formula & symmetry & method & result \\
\hline
NbTi & Cmmm, No. 65 & DFT (PBEsol) & unit-cell volume (Z = 2) 67.61 Å³ \\
Ga$_{3}$SmZn & I$\bar{4}$m2, No. 119 & r2SCAN meta-GGA & unit-cell volume 187.8 Å³; number of atoms in the cell 10 \\
CdMnTe$_{2}$ & P$\bar{4}$m2, No. 115 & PET-OMat-S (machine-learned potential) & unit-cell volume (Z = 1) 136.0 Å³; volume per atom 34.00 Å³ \\
CrO$_{4}$Sc & I4$_{1}$/amd, No. 141 & r²SCAN+U & unit-cell volume 278.2 Å³; number of formula units Z 4 \\
spinel Lu$_{2}$MnS$_{4}$ & - & DFT (PBE) & unit-cell volume (Z = 8) 1302 Å³ \\
HHoO & F$\bar{4}$3m, No. 216 & MACE-MPA-0 (machine-learned potential) & unit-cell volume (12 atoms) 140.6 Å³ \\
LuPtSn & P$\bar{6}$2m, No. 189 & r2SCAN meta-GGA & unit-cell volume (9 atoms) 187.2 Å³ \\
InKTe$_{2}$ & I4/mcm, No. 140 & DFT (PBE) & unit-cell volume (Z = 4) 579.9 Å³; volume per atom 36.24 Å³ \\
Li$_{5}$Mn$_{2}$P$_{2}$Sb & I4/mmm, No. 139 & r²SCAN+rVV10 & unit-cell volume 330.2 Å³; number of formula units Z 2 \\
Ti2SnPtSe8 & P2/m & r²SCAN+D3(BJ) & unit-cell volume 276.4 Å³; number of formula units Z 1 \\
Bi$_{2}$CdIn$_{2}$Mg$_{3}$ & Fmmm, No. 69 & HSE06 hybrid DFT & unit-cell volume 813.2 Å³; number of atoms in the cell 32 \\
O$_{7}$Sb$_{2}$Si$_{2}$ & Fd$\bar{3}$m, No. 227 & r2SCAN meta-GGA & unit-cell volume (88 atoms) 918.4 Å³ \\